Crystal	Symmetry	Method	Result
Sc2Mg2Zn	#139	r²SCAN	unit-cell volume 212.8 Å³; number of formula units Z 2
Na2LaRuO6	Fm-3m	BEEF-vdW	volume of the conventional unit cell 615.1 Å³; number of atoms in the cell 40
RbCsSc2Te4	#187	LDA	unit cell volume 261.4 Å³; number of atoms in the cell 8
ditantalum silicide	#140	r²SCAN	cell volume 192.2 Å³; number of formula units Z 4; volume per atom 16.02 Å³
TaMoSi2C4	P3m1	SevenNet-0 (machine-learned potential)	conventional cell volume (8 atoms) 95.84 Å³
Ir3Pt5P3	#160	r²SCAN	unit cell volume (hexagonal axes) 505.9 Å³; number of formula units Z 3; volume per atom 15.33 Å³
Hf2TiB2	#71	r²SCAN	volume of the unit cell (10 atoms) 138.3 Å³
KMgSb	P4/nmm	r²SCAN	unit cell volume 191.6 Å³; number of formula units Z 2
dhcp Pd	P63/mmc	MEAM (force field)	unit cell volume 58.87 Å³; number of atoms in the cell 4
Cs2Ti2BeAs4	#132	r2SCAN+rVV10	cell volume 497.3 Å³; number of atoms in the cell 18
gold	-	r2SCAN+D3(BJ)	cell volume (4 atoms) 69.06 Å³
Rb3Cu2Cl7	#68	r2SCAN+rVV10	volume of the unit cell (48 atoms) 1238 Å³
Ba2CrOsO6	Fm-3m	PBE	unit-cell volume 512.8 Å³; number of atoms in the cell 40; volume per atom 12.82 Å³
L12 MnPt3	#221	WC	conventional cell volume 58.71 Å³; number of formula units Z 1
NbRhPt4	#12	r²SCAN	unit cell volume 183.2 Å³; number of formula units Z 2
CaRh(OH)Te2	P3m1	r2SCAN+rVV10	conventional cell volume 116.2 Å³; number of formula units Z 1
Ga3AlN2P2	#35	PBEsol	unit-cell volume 243.6 Å³; number of atoms in the cell 16
La4Hf3ZrO14	#166	MACE-MPA-0 (machine-learned potential)	unit cell volume (hexagonal axes) 951.3 Å³; number of formula units Z 3; volume per atom 14.41 Å³
TiZrCN	#160	PET-OMAD-S (machine-learned potential)	unit cell volume (hexagonal axes, 12 atoms) 131.2 Å³
RbK2CrCl6	P21/c	r2SCAN+U+rVV10	unit cell volume 562.8 Å³; number of atoms in the cell 20; volume per atom 28.14 Å³
Ti4CuAl3	#160	EAM (force field)	cell volume V (hexagonal axes, Z = 3) 406.0 Å³; volume per atom 16.92 Å³
TiNb2Al9	Fmmm	HSE06	unit cell volume 754.4 Å³; number of atoms in the cell 48
TbOsGa3	#221	r²SCAN	volume of the unit cell 261.6 Å³; number of formula units Z 3
barium copper sulfur fluoride	#129	PBE	cell volume 154.7 Å³; number of atoms in the cell 8
hexacyanocobaltic acid	#162	r2SCAN+rVV10	volume of the conventional unit cell (Z = 1) 195.0 Å³
Mn4BeB4	#71	r²SCAN	unit cell volume 153.2 Å³; number of formula units Z 2; volume per atom 8.510 Å³
Sc2Ru3Ga	#65	r2SCAN+SOC	cell volume V 183.3 Å³; number of atoms in the cell 12
Ba3MoO6	C2/m	HSE06	unit cell volume (Z = 2) 334.8 Å³
Hg6S2TeSe3	#1	r2SCAN+rVV10	volume of the conventional unit cell 344.4 Å³; number of formula units Z 1
BaAcPaTiO6	#146	r²SCAN	cell volume (hexagonal axes, 30 atoms) 455.1 Å³
YRh2B2C	#139	r²SCAN	conventional cell volume (12 atoms) 146.9 Å³
Pd4Mg3Al	#229	PET-OMAD-S (machine-learned potential)	unit cell volume (Z = 2) 240.8 Å³